Simulation summary

## CuMg8Zn6AlTe16 (space group I-42m), Li on Mg's site
the study of a defect (r2SCAN, along one configuration coordinate) results
room-temperature width of the acceptor's emission band: 0.23 eV
defect's Huang-Rhys factor: 6.0